Computed values

Formula  Symmetry  Theory  Result
LaSb2P  Pm  r2SCAN+rVV10  formation energy -0.85 eV per atom
rhombohedral CsK2Ag3Bi2  R-3m, #166  r2SCAN+rVV10  elastic constant (C11) 36.2 GPa; elastic constant (C12) 14.8 GPa; elastic constant (C13) 14.5 GPa; elastic constant (C33) 33.8 GPa; elastic constant (C44) 15.9 GPa; elastic constant (C14) -3.5 GPa
monoclinic BiF5 (bismuth pentafluoride)  C2/c, #15  r2SCAN+rVV10  mean Bader charge (Bi) 2.99 e; mean Bader charge (F) -0.60 e
cubic TiVCoAl  F-43m, #216  r2SCAN  bulk over shear modulus 1.48; longitudinal sound speed 7.20 km/s; transverse sound speed 4.29 km/s; mean sound speed 4.75 km/s; Debye temperature 593 K; minimum lattice thermal conductivity 1.5 W/(m K)
Mg2Pd8Te  Immm  r2SCAN  calculated band gap with spin-orbit coupling 0.00 eV
P4/mbm YB4(001) on P213 CoSi(100)  -  r2SCAN+rVV10  work of separation 3.02 J/m²; shortest distance across 2.51 Å; contact potential -1.19 eV
tetragonal Ca2YMg  P4mm, #99  r2SCAN  largest spin moment within a sphere 0.27 μB
tetragonal BaAuSe2  P4mm, #99  r2SCAN+rVV10  nearest neighbours (Au–Se) 2.59 Å; nearest neighbours (Ba–Se) 3.33 Å